First-principles data

r2SCAN run on ErPdSn (P6̄2m) finished: reflectance (λ = 450 nm) = 42 %, reflectance (λ = 550 nm) = 47 %, reflectance (λ = 633 nm) = 57 %, reflectance (λ = 650 nm) = 59 %
r2SCAN run on Zr₃Cu₂Zn (Fd3̄m) finished: intrinsic resistivity at 300 K = 240.0 μΩ-cm
r2SCAN run on Ca₂SnO₂S₂ (C2/m) finished: maximum phonon wavenumber = 660 1/cm, maximum longitudinal phonon frequency at the Gamma point = 660 1/cm, first moment of the normalized phonon density of states = 259 1/cm, Debye temperature Θ_D based on the mean phonon frequency ⟨ω⟩ = 496 K, max. phononic bandgap width = 67 1/cm, vibrational zero-point energy = 48.1 meV per atom
PET-MAD-S 1.6 (machine-learned potential) run on CaCu2SiSe2Te2 (C2) finished: lowest optical-branch frequency at the BZ center (negative for an imaginary mode) = 41.02 1/cm
r2SCAN run on CaCuSn (P6̄m2) finished: (ρλ)_max (worst transport axis) = 33.1 ×10⁻¹⁶ Ω m²
r2SCAN run on VRhAs (Pnma), neutral Vac_Rh, Rh-rich finished: unrelaxed formation energy E_f = 1.84 eV
r2SCAN run on NiCr₃S₆ (R3̄), T/K = 300 (remark: metallic, and in good metals electrons carry most of the heat; the lattice part leaves out scattering by electrons, so may be too high) finished: a-axis lattice thermal conductivity of a single 100 nm grain = 4.3 W m-1 K-1, intragranular κ_lat along the b axis (grain size 100 nm) = 4.3 W m-1 K-1, single-grain lattice thermal conductivity κ_l (c axis, 100 nm grain) = 2.0 W m-1 K-1
HSE06 run on LaInN2 (Pbca) finished: magnetic moment = 0.00 μB per atom